Calculated properties

Task: estimate the DFT (r2SCAN) result for NbFeSn (F-43m).
Answer: absorption of a small sphere in water (400 to 700 nm) 8.8 μm²/μm³ and absorption of a small sphere in water (700 to 1350 nm) 3.1 μm²/μm³

Task: estimate the r2SCAN+U result for the lithium nickel cobalt oxide Li5Ni5Co2O12 (C2, No. 5).
Answer: magnetisation 0.52 T

Task: estimate the r2SCAN+DMFT at 600 K with a fixed double counting, paramagnetic result for Ni5N (I4/m) (double counting: fixed, bands: r2scan, kelvin: 600).
Answer: paramagnet's gap by DMFT 0.0 eV, paramagnet's largest lasting local moment along one axis by DMFT 0.10 μB and largest instantaneous local moment along one axis by DMFT 1.04 μB

Task: estimate the DFT (PBEsol) result for the rubidium samarium oxide RbSmO2 (R-3m, No. 166) (+0.75% [0001] uniaxial strain).
Answer: mean transverse strain -0.123 %

Q: What does r2SCAN+rVV10 give for KCdRuCl6 (P312)?
A: The hole mass (in the ab plane) is 7.2 m_e and the hole mass (along c) is 44 m_e.

Q: What does r2SCAN+U+rVV10 give for the sodium manganese tin chloride Na2MnSnCl6 (R3, No. 146)?
A: The energy above hull is 39 meV/atom, the density is 2.88 g/cm³ and the formation energy with spin-orbit coupling is -1.630 eV/atom.

Task: estimate the DFT (r2SCAN) result for La2Am (R-3m).
Answer: states at the Fermi level 0.95 per eV per atom

Task: estimate the r2SCAN with HSE06 band edges result for a substitutional N impurity at the O site (N_O) in SnGe3O8 (Immm, No. 71) (4j position, fractional coordinates 0.5, 0, 0.31, at the defect's most favourable allowed chemical potentials).
Answer: formation energy with Fermi level in mid gap 2.41 eV

Task: estimate the DFT (r2SCAN) result for CoRh5Ir2 intermetallic (I4/mmm, No. 139).
Answer: shear modulus 167 GPa, Young's modulus 420 GPa, Poisson ratio 0.26, density 14.6 g/cm³, hydrostatic bulk modulus 286 GPa and universal anisotropy index 0.29

Q: What does r2SCAN+rVV10 give for the barium palladium silver antimonide Ba2PdAg3Sb4 (P-4m2, No. 115)?
A: The electrons per atom (filled shells, Ba 5p) is 6.0, the band centre from the Fermi level (filled shells, Ba 5p) is -13.73 eV, the electrons per atom (filled shells, Pd 4d) is 9.5, the band centre from the Fermi level (filled shells, Pd 4d) is -2.73 eV, the electrons per atom (filled shells, Ag 4d) is 9.8 and the band centre from the Fermi level (filled shells, Ag 4d) is -5.21 eV.

Q: What does DFT (r2SCAN) give for Cd4HgS3Te2 (R3m, No. 160) (+4.5% shear, axes [11-20] and [1-100])?
A: The mean distance to the nearest neighbour is 2.625 Å, the shortest distance from S to its first shell of neighbours is 2.532 Å and the longest distance from S to its first shell of neighbours is 2.625 Å.

Q: What does r2SCAN+rVV10 give for TlAsF6 (R-3)?
A: The density is 5.65 g/cm³, the energy above competing phases is -168 meV/atom and the cohesive energy is 3.67 eV/atom.